Task: estimate the PBEsol+DMFT result for N on the O site (N_O) in rhombohedral KRhO2 [R-3m] (with 25% nitrogen).
Answer: largest lasting moment of a d shell in the paramagnet 0.152 μB and largest instantaneous moment of a d shell 1.347 μB

Q: What does DFT-PBEsol give for monoclinic InScGe2O7 [C2] (ordering with C2 symmetry, 33% of pairs unlike)?
A: The volume is 12.6 Å³/atom.

Task: estimate the DFT-r2SCAN result for orthorhombic MnPd3Cu4 [Immm].
Answer: nearest neighbours (Cu–Cu) 2.53 Å, nearest neighbours (Pd–Cu) 2.56 Å and nearest neighbours (Mn–Pd) 2.66 Å

Q: What does DFT-r2SCAN give for triclinic Er2CuGe4O12 [P-1]?
A: The formation energy is -2.31 eV/atom.

Task: estimate the r²SCAN+rVV10 result for cobalt (0001) in contact with disilicon dinitride oxide (010) (remark: this method failed its lab check).
Answer: work of separation 2.35 J/m², work of adhesion (at most twice the metal's surface energy) 2.35 J/m² and contact angle 94 degrees

Q: What does DFT-r2SCAN give for tetragonal Y2NbRh5Ga2 [P4/mbm]?
A: The plasma frequency is 3.59 eV, the rms Fermi velocity is 4.78 ×10⁵ m/s, the resistivity times mean free path is 19.0 ×10⁻¹⁶ Ω m², the lowest plasma frequency is 1.83 eV, the highest plasma frequency is 5.66 eV and the resistivity times mean free path along best axis is 7.83 ×10⁻¹⁶ Ω m².

Task: estimate the DFT-HSE06 result for rhombohedral CdZn3GeO6 [R3m].
Answer: calculated band gap 1.29 eV

Task: estimate the r²SCAN with HSE06 band edges result for O on the Bi site (O_Bi) in half-Heusler ScNiBi (remark: further charges may be stable).
Answer: transition level above valence band (-2/-3) 0.18 eV and transition level below conduction band (-2/-3) 0.08 eV

Task: estimate the r²SCAN+rVV10 result for triclinic C17H14CoN2O4 [P-1].
Answer: mean Bader basin volume (N) 13.0 Å³, mean Bader basin volume (H) 6.1 Å³, mean Bader basin volume (Co) 10.3 Å³, mean Bader basin volume (C) 9.1 Å³ and mean Bader basin volume (O) 16.3 Å³

Q: What does DFT-r2SCAN give for pyrochlore neodymium tin oxide?
A: The distance to the next valence band is 0.00 eV.

Q: What does DFT-r2SCAN give for the (010) surface of orthorhombic La3In2 [Immm] (11.1 Å thick film)?
A: The surface energy is 0.99 J/m2.

Task: estimate the MACE-MPA-0 (machine-learned potential) result for AgInSTe [I212121].
Answer: lowest optical phonon at the zone centre (negative if imaginary) 28.88 cm⁻¹